First-principles data

Crystal, Space group, System, Theory, Remark, Result, experiment
silicon phosphorus oxide glass (Si0.88P0.12O2.06), -, -, r2SCAN+rVV10, a learned potential made the glass, density 2.32 g/cm3, -
SrHfO3, "R-3, no. 148", at 300 K, DFT (r2SCAN), -, lattice contribution to the thermal conductivity 7.7 W/(m·K); κ_lat without phonon-isotope scattering 7.7 W/(m·K); lattice contribution to the thermal conductivity with 100 nm grains 4.4 W/(m·K); lattice thermal diffusivity αL 3.4 mm²/s; volumetric heat capacity at constant volume 2.26 MJ/(m³ K); heat-capacity-weighted anharmonic phonon linewidth as a percentage of frequency 2.0, "SrHfO3 (perovskite, Pnma): thermal conductivity = 5.2 W/(m K) (polycrystal, 298 K)"